First-principles data

- S5V3 (space group P1): r2SCAN+U (remark: without LO-TO splitting) top zone-centre optical mode 430 1/cm
- AcCoH6 (space group R-3m): DFT-HSE06 theoretical direct band gap 3.59 eV, theoretical band gap with SOC 3.53 eV, theoretical spin-orbit-corrected direct band-gap energy 3.53 eV